| formula | symmetry | method | remark | magnetic moment per formula unit [μB] |
|---|---|---|---|---|
| CaIrGe3 | No. 223 | r2SCAN meta-GGA | - | 0.00 |
| MgBe8P6 | No. 10 | r2SCAN meta-GGA | - | 0.00 |
| Bi4Sb3Te | P-3m1 | r²SCAN+rVV10 | - | 0.00 |
| Ti3Mo | No. 71 | r2SCAN meta-GGA | - | 0.00 |
| Rb4RaAs2 | No. 24 | r²SCAN+rVV10 | - | 0.00 |
| RbLiHfF6 | No. 62 | r2SCAN meta-GGA | - | 0.00 |
| Pu2Pt | No. 62 | DFT (PBEsol) | - | 11.58 |
| Fe2Ru9Cu | No. 123 | DFT (PBEsol) | another spin order may be lower | 0.85 |
| CoNiCu2 | No. 156 | DFT (PBEsol) | another spin order may be lower | 1.8 |
| CaAs2O6 | No. 193 | r2SCAN meta-GGA | - | 0.00 |
| Li2BiO2(IO3) | No. 58 | r2SCAN meta-GGA | - | 0.00 |
| Pb3GeS4 | No. 198 | r²SCAN+rVV10 | - | 0.00 |
| Na2Rh3Se6 | No. 12 | r2SCAN meta-GGA | - | 0.00 |
| Pb3HfO8 | No. 13 | HSE06 hybrid DFT | - | 0.00 |
| Sc4Ni3Ru | P4/mmm | r2SCAN meta-GGA | - | 0.00 |
| Cs2RbNiBr6 | No. 164 | r²SCAN+U+rVV10 | - | 1.0 |